Simulation summary

a-Zr-B-La (19 at.% B and 14 at.% La, balance Zr) / r²SCAN (remark: a learned potential made the glass) / density: 6.306 g/cm³ / formation energy: -0.020 eV/atom
Fe2(SO4)3 (P21/c) / HSE06 (remark: the magnetic order is undecided) / net moment: 0.00 μB per atom
SnSc4CSb (Cmcm), 121Sb Mössbauer effect / r²SCAN / isomer shift against InSb (Sb): 1.66 mm/s / quadrupole coupling (Sb): 2.56 mm/s / field gradient Vzz (Sb): -5.85 ×10²¹ V/m² / field gradient's asymmetry (Sb): 0.03
Al2InAs3 (Cc), oxygen substituting for arsenic, 4a position with (x, y, z) = (0.14, 0.09, 0.39) / HSE06 / transition level above valence band (+1/-1): 0.95 eV / transition level below conduction band (+1/-1): 1.08 eV